Calculated properties

Task: estimate the PET-OMAD-S (machine-learned potential) result for SrCaRhGa in R3m.
Answer: GH 15.51 GPa, E_VRH 40.72 GPa, C11 65.55 GPa, C12 40.10 GPa, C13 14.81 GPa and C33 60.41 GPa

Q: What does PET-OMAD-S (machine-learned potential) give for BiIrTi in F-43m?
A: The GH is 28.88 GPa, the E_VRH is 80.45 GPa, the C11 is 168.9 GPa, the C12 is 103.1 GPa, the C44 is 26.46 GPa and the Poisson's ratio (Hill) is 0.393.

Task: estimate the MACE-MPA-0+D3(BJ) (machine-learned potential) result for BaBr5PSr3 in Imm2.
Answer: GH 15.74 GPa, E_VRH 40.08 GPa, Γ-point frequency of the computational cell's topmost phonon branch 226.1 1/cm, Poisson's ratio (Hill) 0.273, longitudinal sound speed in the polycrystalline material 3.523 km/s and transverse acoustic velocity vT in polycrystalline form 1.968 km/s

Q: What does PET-MAD-S 1.6 (machine-learned potential) give for In2NZn in Cmcm?
A: The GH is 19.44 GPa, the E_VRH is 53.97 GPa, the Γ-point frequency of the computational cell's topmost phonon branch is 398.4 1/cm, the Poisson's ratio (Hill) is 0.388, the longitudinal sound speed in the polycrystalline material is 3.740 km/s and the transverse acoustic velocity vT in polycrystalline form is 1.597 km/s.

Q: What does DFT-PBEsol give for AlCuIn4Se8 in P-42m?
A: The GH is 17.88 GPa, the E_VRH is 45.49 GPa, the C11 is 47.74 GPa, the C12 is 25.42 GPa and the C13 is 26.47 GPa.

Q: What does PET-MAD-S 1.6 (machine-learned potential) give for Pb4Sc5 in C2/m?
A: The GH is 35.28 GPa, the E_VRH is 88.11 GPa, the Poisson's ratio (Hill) is 0.249, the longitudinal sound speed in the polycrystalline material is 3.623 km/s, the transverse acoustic velocity vT in polycrystalline form is 2.095 km/s and the Debye temperature ΘD from the average sound velocity is 239.4 K.

Task: estimate the DFT (LDA) result for CuSnBi in F-43m.
Answer: GH 13.36 GPa, E_VRH 37.85 GPa, C11 132.3 GPa, C12 47.26 GPa, C44 4.50 GPa and Poisson's ratio (Hill) 0.417

Q: What does MACE-MPA-0 (machine-learned potential) give for Ag9Zn2 in C2/m?
A: The GH is 23.18 GPa, the E_VRH is 63.42 GPa, the Poisson's ratio (Hill) is 0.368, the longitudinal sound speed in the polycrystalline material is 3.412 km/s, the transverse acoustic velocity vT in polycrystalline form is 1.558 km/s and the Debye temperature ΘD from the average sound velocity is 201.7 K.

Q: What does PET-OMat-S (machine-learned potential) give for Y2FeAg in P4/mmm?
A: The GH is 24.90 GPa, the E_VRH is 66.84 GPa, the C11 is 121.3 GPa, the C12 is 40.15 GPa, the C13 is 57.89 GPa and the C33 is 84.57 GPa.

Q: What does PET-OMAD-S (machine-learned potential) give for CdZnSe2 in P4/mmm?
A: The GH is 32.74 GPa, the E_VRH is 84.87 GPa, the C11 is 111.3 GPa, the C12 is 56.02 GPa, the C13 is 40.40 GPa and the C33 is 128.0 GPa.

Q: What does MACE-MPA-0 (machine-learned potential) give for Cu5Ga in Cmmm?
A: The GH is 42.93 GPa, the E_VRH is 115.5 GPa, the Poisson's ratio (Hill) is 0.345, the longitudinal sound speed in the polycrystalline material is 4.586 km/s, the transverse acoustic velocity vT in polycrystalline form is 2.232 km/s and the Debye temperature ΘD from the average sound velocity is 322.2 K.

Task: estimate the EAM (force field) result for Ag3Al3Ni in R3m.
Answer: GH 33.78 GPa, E_VRH 91.61 GPa, C11 168.0 GPa, C12 87.86 GPa, C13 74.77 GPa and C33 146.6 GPa

Q: What does rev-vdW-DF2 give for ordered Sr0.5Ca0.5N6 in F222?
A: The GH is 17.15 GPa, the E_VRH is 45.64 GPa, the Γ-point frequency of the computational cell's topmost phonon branch is 2114 1/cm, the Poisson's ratio (Hill) is 0.331, the longitudinal sound speed in the polycrystalline material is 5.233 km/s and the transverse acoustic velocity vT in polycrystalline form is 2.631 km/s.

Q: What does MACE-MPA-0 (machine-learned potential) give for Ba2CuPtSb2 in P-6m2?
A: The GH is 25.99 GPa, the E_VRH is 66.30 GPa, the C11 is 103.7 GPa, the C12 is 52.49 GPa, the C13 is 24.54 GPa and the C33 is 60.38 GPa.

Q: What does PET-OMAD-S (machine-learned potential) give for MgCu2SiS2Se2 in Fmm2?
A: The GH is 25.82 GPa, the E_VRH is 69.19 GPa, the Poisson's ratio (Hill) is 0.340, the longitudinal sound speed in the polycrystalline material is 5.026 km/s, the transverse acoustic velocity vT in polycrystalline form is 2.475 km/s and the Debye temperature ΘD from the average sound velocity is 306.0 K.

Task: estimate the MACE-MPA-0 (machine-learned potential) result for cubic calcium metasilicate perovskite in Pm-3m.
Answer: GH 169.8 GPa, E_VRH 406.9 GPa, C11 369.2 GPa, C12 152.3 GPa, C44 229.4 GPa and Poisson's ratio (Hill) 0.198

Task: estimate the PET-OMat-S (machine-learned potential) result for CoMoN2 in P63mc.
Answer: GH 101.0 GPa, E_VRH 260.1 GPa, C11 402.8 GPa, C12 128.8 GPa, C13 79.37 GPa and C33 459.4 GPa

Q: What does DFT-PBEsol give for Cu2MgSSe3Sn in Cm?
A: The GH is 21.33 GPa, the E_VRH is 57.55 GPa, the Poisson's ratio (Hill) is 0.349, the longitudinal sound speed in the polycrystalline material is 4.321 km/s, the transverse acoustic velocity vT in polycrystalline form is 2.080 km/s and the Debye temperature ΘD from the average sound velocity is 245.9 K.

Task: estimate the DFT-r2SCAN result for ordered Hg0.5Cd0.5Te in P63mc.
Answer: GH 13.95 GPa, E_VRH 37.54 GPa, C11 60.73 GPa, C12 33.60 GPa and C13 26.51 GPa

Q: What does PET-OMat-S (machine-learned potential) give for KS2V in R3m?
A: The GH is 13.89 GPa, the E_VRH is 38.46 GPa, the C11 is 70.62 GPa, the C12 is 63.04 GPa, the C13 is 32.06 GPa and the C33 is 105.7 GPa.

Q: What does SevenNet-0 (machine-learned potential) give for LiOsBi2O6 in R3?
A: The GH is 24.10 GPa, the E_VRH is 62.71 GPa, the C11 is 109.5 GPa, the C12 is 59.32 GPa, the C13 is 26.22 GPa and the C33 is 63.37 GPa.

Task: estimate the SevenNet-0 (machine-learned potential) result for CoIn2Ni5 in I4/mmm.
Answer: GH 50.59 GPa, E_VRH 137.1 GPa, Γ-point frequency of the computational cell's topmost phonon branch 251.2 1/cm, mixing energy relative to Ni3In and Co3In in the Pm-3m structure 4.981 meV atom⁻¹, Poisson's ratio (Hill) 0.355 and longitudinal sound speed in the polycrystalline material 4.931 km/s

Task: estimate the PET-OMat-S (machine-learned potential) result for AgCoSc2 in P4/mmm (remark: doubtful: it relaxed to a cell whose proportions differ from the given one's by over 8%).
Answer: GH 37.21 GPa, E_VRH 97.12 GPa, C11 138.9 GPa, C12 51.07 GPa, C13 63.73 GPa and C33 113.3 GPa

Q: What does r²SCAN+D3(BJ) give for indium monosulfide in P-3m1?
A: The GH is 16.98 GPa, the E_VRH is 42.77 GPa, the C11 is 85.25 GPa, the C12 is 26.47 GPa and the C13 is 12.51 GPa.